Q: What does HSE06 hybrid DFT give for MoO5S (P4/n, No. 85)?
A: The cell volume V (Z = 2) is 159.7 Å³.

Q: What does r2SCAN meta-GGA give for Ga2Mo2C (P63/mmc, No. 194)?
A: The cell volume V (Z = 2) is 144.5 Å³.